{"compound": "Fe(BF4)F", "space_group": "P4/n", "system": "double counting: following, kelvin: 600", "method": "PBEsol+DMFT at 600 K, paramagnetic", "DMFT spectral gap in the paramagnetic state [eV]": 5.4, "largest long-lived local moment of the paramagnet along a single axis from dynamical mean-field theory [μ_B]": 3.9, "maximum instantaneous local moment along a single axis (DMFT) [μ_B]": 3.94}
{"compound": "CaPbCl4", "space_group": "I41/amd", "method": "DFT (r2SCAN)", "electronic part of the relative permittivity at the r²SCAN level": 3.67}
{"compound": "boron nitride", "system": "atomically thin sheet, two layers, parallel, N over B", "method": "hybrid DFT (HSE06)", "remark": "doubtful: the step to a band edge, which was taken from another method's bands, may not hold here", "theoretical Eg [eV]": 5.8}
{"compound": "Si3Ge5", "space_group": "P-43m", "system": "neutral Si-on-Ge antisite (next to 4 Ge), 32-atom cell, Ge-rich", "method": "LAK", "defect formation energy [eV]": 0.0}
{"compound": "ordered In0.8Al0.2P0.8As0.2(11-20) slab", "space_group": "R3m", "system": "6.2 Å film", "method": "MS2", "theoretical Eg^dir [eV]": 0.825}
{"compound": "Al3AsSb2", "space_group": "I-4m2", "method": "DFT (PBEsol)", "density [g/cm³]": 4.102, "mean nearest-neighbour (NN) spacing [angstrom]": 2.577, "a-axis lattice constant [angstrom]": 4.241, "lattice parameter c [angstrom]": 17.98, "mean bond length between the As site and its 4 nearest neighbours [angstrom]": 2.513}
{"compound": "sodium orthoborate", "space_group": "Cmc21", "method": "DFT (PBEsol)", "static dielectric constant ε0": 8}
{"compound": "WS2 containing 10^20.6 Ta atoms/cm³, grown at 800 °C and anion richness 1 (0 = anion-poor, 1 = anion-rich)", "method": "VASP (PBEsol with hybrid band edges)", "log10 of the hole concentration in cm⁻³": 20.60, "supersaturation in energy terms [eV]": 0.440}
{"compound": "TaMoCAs", "space_group": "P3m1", "method": "DFT (PBEsol)", "orientationally averaged ρλ figure of merit [10⁻¹⁶ Ω m²]": 23.41, "basal-plane ρλ [10⁻¹⁶ Ω m²]": 27.62, "product of resistivity and electron mean free path along the c direction [10⁻¹⁶ Ω m²]": 17.94, "Voigt-Reuss-Hill Poisson ratio ν_VRH": 0.264, "vL (polycrystal) [km/s]": 6.206, "polycrystalline transverse sound velocity [km/s]": 3.515}
{"compound": "fluorite cadmium fluoride", "method": "GW (G0W0@PBE)", "theoretical Eg [eV]": 5.6, "experiment": "band gap 8.0 eV (approximate)"}
{"compound": "WRe2B", "space_group": "Cmcm", "method": "PBEsol with the coupling to phonons", "Sommerfeld constant γ [mJ/(mol K²)]": 5.54}
{"compound": "TlNiBrCl2", "space_group": "I4/mcm", "method": "r2SCAN+U+rVV10", "theoretical Eg [eV]": 1.7}